Within DFT-r2SCAN, YbAg2 (space group Imma) is found to have a net magnetic moment of 0.00 μB per formula unit.
HfMoSe₆Ta (space group P1̄, No. 2) was studied in r2SCAN+rVV10, where its net magnetic moment equals 0.00 μB/formula unit.
Within r2SCAN+rVV10, CaSi₂Te₆Y (space group R3, No. 146) is found to have a total spin moment of 0.00 μB per formula unit.
AgGeSr (space group R32, No. 155) was studied in DFT-r2SCAN, where its total magnetization per formula unit equals 0.00 Bohr magnetons.
GeHg₂Te₄ (space group I4̄, No. 82) was studied in r2SCAN+D4, where its magnetic moment equals 0.00 μB/formula unit.
AgAu2I3 (space group C2/m) was studied in r2SCAN+rVV10, where its net magnetic moment equals 0.00 μB/formula unit.
TlPd(SO4)2 (space group P-1) was studied in DFT-r2SCAN, where its net moment per formula unit equals 0.00 μB.
CoCu₄Pt₂ (space group Immm, No. 71) was studied in WC (remark: another spin order may be lower), where its net moment per formula unit equals 2.04 μB.
F₆MoNa (space group Fm3̄m, No. 225) was studied in DFT-HSE06, where its net moment equals 1.00 μB/formula unit.
Re₄Ta₃Zr (space group P4/mmm, No. 123) was studied in DFT-r2SCAN, where its net magnetic moment equals 0.00 μB/formula unit.
Within DFT-r2SCAN, AlB₄V (space group P6/mmm, No. 191) is found to have a total spin moment of 0.00 μB/formula unit.
CuLiO₂ (space group P2₁/c, No. 14) was studied in DFT-HSE06, where its total magnetization per formula unit equals 0.00 Bohr magnetons.
Within DFT-r2SCAN, FeCoSi4 (space group P4/mmm) is found to have a net magnetic moment of 0.43 μB per formula unit.
Ba₆Ga₂O (space group P2₁/c, No. 14) was studied in DFT-r2SCAN (remark: the magnetic order is undecided), where its net moment equals 1.2 μB/formula unit.
Within HISS, LaMg₆Ti (space group P4/mmm, No. 123) (remark: not the ground state) is found to have a net magnetic moment of 1.43 μB per formula unit.
Within DFT-r2SCAN, KZnN (space group Cmcm) is found to have a magnetic moment per formula unit of 0.00 μB.